Calculated properties

r²SCAN run on Ti2Ag3LiO6 (C2/m, No. 12) finished: total magnetic moment = 0.00 μB per formula unit
GGA-PBE run on Mn6La6Si17 (I-43m, No. 217) (remark: another spin order may be lower) finished: total magnetic moment = 17.86 μB per formula unit
r²SCAN run on GaAlSiO4 (P63) finished: total magnetic moment = 0.00 μB per formula unit
r2SCAN+rVV10 run on AgTe3 (Im-3m) finished: total magnetic moment = 0.00 μB per formula unit
HSEsol run on MnTe (Cmc21) finished: total magnetic moment = 0.00 μB per formula unit
r²SCAN run on Ti4WIr3 (Im-3m) (remark: the magnetic order is undecided) finished: total magnetic moment = 0.37 μB per formula unit
optB86b-vdW run on PtVSe3Te (Pm, No. 6) (remark: another spin order may be lower) finished: total magnetic moment = 0.96 μB per formula unit
r²SCAN run on Ca2LaSbO6 (P21/c) finished: total magnetic moment = 0.00 μB per formula unit
r2SCAN+U run on Fe3(SO4)4·2H2O (P21/c, No. 14) finished: total magnetic moment = 0.00 μB per formula unit
r²SCAN run on Zr4AlN3 (Pm-3m, No. 221) finished: total magnetic moment = 0.00 μB per formula unit
r²SCAN run on Ca2IrAu (P4/mmm) finished: total magnetic moment = 0.00 μB per formula unit
r²SCAN run on ZnNi2Fe (Pmmm, No. 47) finished: total magnetic moment = 4.03 μB per formula unit
r²SCAN run on Ba2Pd3Si5 (Ibam) finished: total magnetic moment = 0.00 μB per formula unit
HSE run on Na5Li4Ta3S12 (I-42m) finished: total magnetic moment = 0.00 μB per formula unit
r²SCAN run on Y6Fe2Ga (Immm) finished: total magnetic moment = 0.00 μB per formula unit
r²SCAN run on CrLaC2 (P63/mmc, No. 194) finished: total magnetic moment = 0.00 μB per formula unit
r2SCAN+rVV10 run on InGeSe3 (P-31m, No. 162) finished: total magnetic moment = 0.00 μB per formula unit
r²SCAN run on Mn2PuGe2 (I4/mmm, No. 139) finished: total magnetic moment = 0.00 μB per formula unit
GGA-PBEsol run on Ni3MoTi4 (Cmcm, No. 63) (remark: the magnetic order is undecided) finished: total magnetic moment = 0.19 μB per formula unit
r²SCAN run on ZnAl2Fe9 (P-3m1, No. 164) (remark: another spin order may be lower) finished: total magnetic moment = 22.16 μB per formula unit
r2SCAN+D3 run on ZnAlNOF6 (P3) finished: total magnetic moment = 0.00 μB per formula unit
r²SCAN run on Hf2YN3 (I4/mmm, No. 139) finished: total magnetic moment = 0.00 μB per formula unit
revPBE run on CuCa2O3 (Immm, No. 71) (remark: in its own antiferromagnetic order) finished: total magnetic moment = 0.00 μB per formula unit
AM05 run on VTiO4 (Cmmm, No. 65) finished: total magnetic moment = 1.00 μB per formula unit